[r2SCAN+U+rVV10] monoclinic KMnVBr6 [C2/c, monoclinic]: effective density of states at the valence band edge at room temperature = 3.2e+20 cm⁻³, ΔE to next VB (same spin) = 0.00 eV, splitting between the highest spin-up and highest spin-down valence states = 0.70 eV
[r²SCAN] orthorhombic Ag2Al [Cmmm, orthorhombic], [010] axis strained uniaxially by +0.5%: first-shell Al bond distance (max.) = 2.982 Å, average strain perpendicular to the loading direction = -0.186 %
[HSE06] NaPbCrF6 [P-31c]: largest magnitude of the magnetisation integrated over one Cr-centred atomic sphere = 2.44 Bohr magnetons
[r2SCAN+U] cubic Pb2MnTeO6 [Fm-3m, cubic]: principal EFG component Vzz at the Te site = 0.071 ×10²¹ V/m², (Vxx − Vyy)/Vzz at the Te site = 0.00, principal EFG component Vzz at the O site = 10.1 ×10²¹ V/m², (Vxx − Vyy)/Vzz at the O site = 0.00, absolute value of the nuclear quadrupole coupling constant of oxygen = 6.24 MHz, highest-frequency O NQR line = 1.87 MHz
[r²SCAN] monoclinic TlAm2F8 [C2/m, monoclinic]: ΔHf = -3.47 eV/atom
[r²SCAN] Y2Ni4IrGa3 [P-4m2]: free-carrier plasma frequency = 3.66 eV, root mean square (RMS) electron velocity on the Fermi surface = 3.18 ×10⁵ m/s, product of electrical resistivity ρ and carrier mean free path λ = 12.8 ×10⁻¹⁶ Ω m², smallest intraband plasma frequency = 2.33 eV, largest intraband plasma frequency = 4.17 eV, resistivity–mean free path product along the best axis = 10.2 ×10⁻¹⁶ Ω m²
[r²SCAN] orthorhombic YSc3P4 [Cmmm, orthorhombic]: bulk modulus B0 = 98 GPa
[HSE06] triclinic MgSe2O7 [P-1, triclinic]: calculated smallest direct gap = 5.28 eV, calculated band gap including spin-orbit coupling = 5.28 eV
[r2SCAN + spin-orbit coupling] Cu2ZnSiSe4 [Pmn21], electrons: maximum power factor divided by relaxation time at room temperature with a Seebeck coefficient magnitude of at least 100 μV/K = 1.5 ×10¹⁰ W/(m K² s), maximum power factor divided by relaxation time at 600 K with a Seebeck coefficient magnitude of at least 100 μV/K = 4.1 ×10¹⁰ W/(m K² s)
[r²SCAN] tetragonal Ti3Sb [I4/mcm, tetragonal]: bulk modulus B0 = 113 GPa
[HSE06 + spin-orbit coupling] GaAs/AlSb0.25P0.75 on a (110) GaAs substrate: conduction-band edge of AlSb0.25P0.75 above that of GaAs = -0.131 eV, valence-band edge of GaAs above that of AlSb0.25P0.75 = 0.367 eV, calculated band gap Eg of GaAs = 1.304 eV, calculated band gap Eg of AlSb0.25P0.75 = 1.540 eV
[r2SCAN+U] monoclinic LiCdCoF6 [C2/c, monoclinic]: electron DOS mass mde = 11 m₀, effective density of states in the conduction band at room temperature = 9.1e+20 cm⁻³, separation between the lowest conduction band and the next one of the same spin = 0.20 eV, effective mass of holes = 4.4 m₀, density of states effective mass of holes = 5.1 m₀, effective density of states at the valence band edge at room temperature = 2.9e+20 cm⁻³
[r2SCAN+rVV10] Rh(111)/Li-terminated γ-LiAlO2-type LiAlO2(101) interface (remark: this method failed a lab check: a work of adhesion's change between two substrates): interfacial cleavage energy = 0.86 J/m2, work of adhesion (limited to the metal's work of cohesion) = 0.86 J/m2, wetting angle = 133 deg
[rSCAN] tetragonal MgZrRuCu [P4mm, tetragonal]: V/N = 16.5 Å³ per atom
[HSE06 + spin-orbit coupling] Ge0.46875Si0.53125/Ge on a (001) Si substrate: conduction-band edge of Ge above that of Ge0.46875Si0.53125 = 0.229 eV, valence-band edge of Ge0.46875Si0.53125 above that of Ge = -0.573 eV, calculated band gap Eg of Ge0.46875Si0.53125 = 0.799 eV, calculated band gap Eg of Ge = 0.455 eV
[r²SCAN] monoclinic SrTi(AsO4)2 [C2/m, monoclinic]: formation energy relative to the convex hull = 14 meV atom⁻¹, cohesive energy = 5.18 eV/atom, theoretical density = 4.13 g/cm3
[r2SCAN shifted to the HSE06 gap] rhombohedral InBS2 [R-3m, rhombohedral]: calculated absorption edge offset above Eg = 0.10 eV, optical absorption edge at 10 μm⁻¹ (direct transitions only) = 2.55 eV, absorption coefficient at 589 nm from direct transitions = 0.00 per μm, ideal PCE at 0.5 μm absorber thickness (direct transitions only) = 15.1 %
[r²SCAN] 2H-tungsten(IV) selenide: calculated Kane energy at the minimum direct band gap = 3.09 eV, calculated optical absorption edge minus bandgap = 0.52 eV
[r2SCAN+rVV10] C14H15BrN2O2 [C2]: energy spacing of the two uppermost valence bands = 0.08 eV
[r2SCAN+U] Magnéli phase Ti9O17: Ti 3d electron count per atom (filled states) = 1.9, barycentre of the filled part of the Ti 3d band referenced to the valence band edge Ev = -5.33 eV, O 2p electron count per atom (filled states) = 4.9, barycentre of the filled part of the O 2p band referenced to the valence band edge Ev = -4.86 eV
[r²SCAN] TiV7C8 [Fm-3m]: ΔHf = -0.59 eV/atom
[HSE06] rhombohedral Sr2CuSi [R3m, rhombohedral], neutral H interstitial, relative to the pure elements, supercell of 28 atoms (remark: doubtful: it includes the strain energy of another functional's geometry): E_form = -0.41 eV
[PBEsol] tetragonal Ag2CuVTe4 [P-42m, tetragonal] (remark: doubtful): electron effective mass m* = 1.58 m₀
[r²SCAN] tetragonal Zr6RuRh [I4/mmm, tetragonal], biaxial ε∥ = -2.4%, (001) plane: V/N = 19.8 Å³ per atom
[r2SCAN+rVV10 with HSE06 band edges] hexagonal Cr2AlC(0001)/rhombohedral ZnCO3(10-14) Schottky contact (remark: this method failed a lab check: a barrier's change between two metals on one substrate): Schottky barrier height for electrons = 2.54 eV, Schottky barrier height for holes = 3.30 eV
[HSE06] M-ytterbium orthotantalate: calculated smallest direct gap = 4.63 eV
[r²SCAN] cubic Ra2BiScO6 [Fm-3m, cubic]: highest-frequency O NQR line = 1.83 MHz
[PBEsol] monoclinic ordered Ca2PI0.5Br0.5 [P2/m, monoclinic] (remark: without LO-TO splitting): highest optical phonon frequency at Γ = 291 cm-1
[r2SCAN+rVV10] monoclinic SrInBr2Cl [P21/m, monoclinic]: principal EFG component Vzz at the Sr site = 0.49 ×10²¹ V/m², (Vxx − Vyy)/Vzz at the Sr site = 0.44, absolute value of the nuclear quadrupole coupling constant of strontium = 3.58 MHz, highest-frequency Sr NQR line = 0.588 MHz, principal EFG component Vzz at the In site = 3.86 ×10²¹ V/m², (Vxx − Vyy)/Vzz at the In site = 0.76
[r²SCAN] monoclinic Ca3Ge2P4 [P21/c, monoclinic]: formation energy relative to the convex hull = 0.0 meV atom⁻¹, cohesive energy = 4.00 eV/atom, theoretical density = 3.17 g/cm3
[r2SCAN with HSE06 band edges] RbNa2BO3 [Pmmn], interstitial H, in the growth that favours it most: ΔHf (EF = E_VBM + Eg/2) = 1.79 eV
[HSE06] orthorhombic MgCuP [Pnma, orthorhombic], H interstitial: (+1/0) donor level above the valence band = 0.49 eV, (+1/0) donor level below the conduction band = 0.00 eV